Crystal  Symmetry  Theory  Result
MgBa2AsP  #36  r²SCAN+rVV10  stiffness coefficient c11 81.8 GPa; stiffness coefficient c12 22.5 GPa; stiffness coefficient c13 26.4 GPa; stiffness coefficient c22 62.0 GPa; stiffness coefficient c23 29.5 GPa; stiffness coefficient c33 64.4 GPa
La6ZnSi2  Immm  DFT-r2SCAN  stiffness coefficient c11 68.1 GPa; stiffness coefficient c12 22.6 GPa; stiffness coefficient c13 24.2 GPa; stiffness coefficient c23 23.6 GPa; stiffness coefficient c33 68.9 GPa
InSb2Se  P21/m  r²SCAN+rVV10  stiffness coefficient c46 1.9 GPa
NbTa2HfC4  #10  DFT-r2SCAN  stiffness coefficient c11 594 GPa; stiffness coefficient c12 152 GPa; stiffness coefficient c13 180 GPa; stiffness coefficient c22 595 GPa; stiffness coefficient c23 181 GPa; stiffness coefficient c33 562 GPa
Mn2Ge  P-62m  DFT-r2SCAN  stiffness coefficient c11 217 GPa; stiffness coefficient c12 65.6 GPa; stiffness coefficient c13 103 GPa; stiffness coefficient c33 141 GPa; stiffness coefficient c44 88.7 GPa
Mg3Au4Zn  P4/mmm  DFT-r2SCAN  stiffness coefficient c11 115 GPa; stiffness coefficient c12 94.5 GPa; stiffness coefficient c13 92.1 GPa; stiffness coefficient c33 117 GPa; stiffness coefficient c44 54.7 GPa; stiffness coefficient c66 57.7 GPa
C14H24N6Rb2  #2  r²SCAN+rVV10  stiffness coefficient c11 27.9 GPa; stiffness coefficient c12 13.0 GPa; stiffness coefficient c13 7.2 GPa; stiffness coefficient c22 33.7 GPa; stiffness coefficient c23 4.6 GPa; stiffness coefficient c33 34.1 GPa
SnInZnS4  #74  DFT-r2SCAN  stiffness coefficient c11 113 GPa; stiffness coefficient c12 38.2 GPa; stiffness coefficient c13 57.3 GPa; stiffness coefficient c22 121 GPa; stiffness coefficient c23 63.1 GPa; stiffness coefficient c33 95.0 GPa
Al5AgLa2  #63  DFT-r2SCAN  stiffness coefficient c44 27.2 GPa; stiffness coefficient c55 57.4 GPa; stiffness coefficient c66 41.7 GPa
Ga2CuPtTi2  #187  DFT-r2SCAN  stiffness coefficient c11 297 GPa; stiffness coefficient c12 129 GPa; stiffness coefficient c13 83.2 GPa; stiffness coefficient c33 218 GPa; stiffness coefficient c44 57.6 GPa
Pt3Co3V2  #47  DFT-r2SCAN  stiffness coefficient c11 340 GPa; stiffness coefficient c12 143 GPa; stiffness coefficient c13 136 GPa; stiffness coefficient c22 335 GPa; stiffness coefficient c23 161 GPa; stiffness coefficient c33 266 GPa
PdK3F6  #14  DFT-r2SCAN  stiffness coefficient c11 50.2 GPa; stiffness coefficient c12 38.0 GPa; stiffness coefficient c13 25.2 GPa; stiffness coefficient c22 66.7 GPa; stiffness coefficient c23 23.4 GPa; stiffness coefficient c33 58.7 GPa
ordered La2Sn0.5Ge0.5  #11  DFT-r2SCAN  stiffness coefficient c11 67.1 GPa; stiffness coefficient c12 22.2 GPa; stiffness coefficient c13 31.7 GPa; stiffness coefficient c22 78.6 GPa; stiffness coefficient c23 35.3 GPa; stiffness coefficient c33 96.1 GPa
Al14GaAg  #38  DFT-r2SCAN  stiffness coefficient c44 36.4 GPa; stiffness coefficient c55 26.9 GPa; stiffness coefficient c66 28.1 GPa
Ca2Cu4ZnGe3  P-4m2  DFT-r2SCAN  stiffness coefficient c11 154 GPa; stiffness coefficient c12 26.0 GPa; stiffness coefficient c13 71.9 GPa; stiffness coefficient c33 134 GPa; stiffness coefficient c44 40.8 GPa; stiffness coefficient c66 29.9 GPa
Fe3S  I-4  DFT-r2SCAN  stiffness coefficient c11 200 GPa; stiffness coefficient c12 150 GPa; stiffness coefficient c13 111 GPa; stiffness coefficient c33 146 GPa; stiffness coefficient c44 37.2 GPa; stiffness coefficient c66 56.1 GPa
Sm(NO3)3·6H2O  #2  r²SCAN+rVV10  stiffness coefficient c44 9.2 GPa; stiffness coefficient c55 7.7 GPa; stiffness coefficient c66 9.9 GPa; stiffness coefficient c14 1.0 GPa; stiffness coefficient c15 -0.4 GPa; stiffness coefficient c16 -4.5 GPa
SrCaB5O9Cl·H2O  #1  DFT-r2SCAN  stiffness coefficient c45 -2.4 GPa; stiffness coefficient c46 5.2 GPa; stiffness coefficient c56 -7.7 GPa
WMg3N3  #63  DFT-r2SCAN  stiffness coefficient c11 292 GPa; stiffness coefficient c12 110 GPa; stiffness coefficient c13 111 GPa; stiffness coefficient c22 288 GPa; stiffness coefficient c23 62.6 GPa; stiffness coefficient c33 205 GPa
K2ZnCr2O8·2H2O  C2/c  DFT-r2SCAN  stiffness coefficient c46 -7.0 GPa
Pt6ZrY  #123  DFT-r2SCAN  stiffness coefficient c11 298 GPa; stiffness coefficient c12 168 GPa; stiffness coefficient c13 166 GPa; stiffness coefficient c33 295 GPa; stiffness coefficient c44 110 GPa; stiffness coefficient c66 114 GPa
Au5Cu2La4  #10  DFT-r2SCAN  stiffness coefficient c46 -3.8 GPa
AgCu3Sr2Ge4  #115  DFT-r2SCAN  stiffness coefficient c11 122 GPa; stiffness coefficient c12 41.5 GPa; stiffness coefficient c13 61.0 GPa; stiffness coefficient c33 124 GPa; stiffness coefficient c44 41.7 GPa; stiffness coefficient c66 33.0 GPa
EuB4O7  #31  r²SCAN and HSE06  stiffness coefficient c44 118 GPa; stiffness coefficient c55 135 GPa; stiffness coefficient c66 131 GPa